DFT results

formula, symmetry, case, method, remark, energy of formation [eV per atom]
Ti4GaC2P, "P-6m2, #187", -, GGA-PBEsol, -, -0.96
K2MnI6, "Fm-3m, #225", -, r²SCAN+rVV10, doubtful: it includes the strain energy of another functional's geometry, -1.24
Sc4Pd2AuIn, R-3m, -, r²SCAN, -, -0.79
Ge2AsP, Amm2, 1 + 1 superlattice, GGA-PBEsol, -, 0.01
Mg8IrCu2, "C2/m, #12", -, r²SCAN, -, -0.12
LaNiAl, "P-62m, #189", -, r²SCAN, -, -0.50
SnGe3RuP4, P1, -, PET-OMat-S (machine-learned potential), -, -0.16
BaSr2In2, "P4/mbm, #127", -, r²SCAN, -, -0.43
SrAuGe, Pmmm, -, r²SCAN, -, -0.72
NaAuThSe3, "Cmcm, #63", -, r²SCAN+rVV10, -, -1.35
ZnIn4P4Se, R3m, -, r²SCAN+SOC, doubtful: it includes the strain energy of another functional's geometry, -0.46
Pb2SnS2Cl2, "C2/m, #12", -, r²SCAN+rVV10, -, -0.85
Na2BaCuF8, "P-1, #2", -, r²SCAN, -, -2.65
CsPbI2Br, "Pnma, #62", -, PBE0, -, -1.25
Ca8InN4, "R-3m, #166", -, BLYP, -, -0.96
MgYPdCu, "F-43m, #216", -, OFR2, -, -0.46
La2Cu2Ag3, "C2/m, #12", -, r²SCAN, -, -0.18
cadmium cyanamide, "I-42d, #122", -, r²SCAN, -, 0.01
TiPtO4, "I4_1md, #109", -, SevenNet-l3i5 (machine-learned potential), -, -1.73
Cd2OSe, "Cmc2_1, #36", -, r²SCAN, -, -0.90
AgZnAlTe3, "C222_1, #20", -, r²SCAN+rVV10, -, -0.43
TlO(OH), "Pmn2_1, #31", -, r²SCAN, -, -0.89
Bi2VSe4, "C2/m, #12", -, r²SCAN+rVV10, -, -0.59
KHg2F7, "Cmmm, #65", -, r²SCAN, -, -1.60
CoSnPb, "Ima2, #46", -, PET-OMat-S (machine-learned potential), -, 0.15
BaAg2, P6/mmm, -, RPA@r²SCAN, -, -0.25
CrPaTaO6, "C2/c, #15", -, r²SCAN+U, -, -3.06
TiVW, Imma, -, r²SCAN, -, 0.02
As15Te2S16Br15, "P1, #1", without spin polarization, HSE06+D3, -, -0.25
Fe3CoP2, Pmc21, -, r²SCAN, -, -0.30
Ca4AuO5, "I4/m, #87", -, LDA, doubtful: it includes the strain energy of another functional's geometry, -2.78
Ti5S4, "I4/m, #87", -, LDA, doubtful: it includes the strain energy of another functional's geometry, -1.50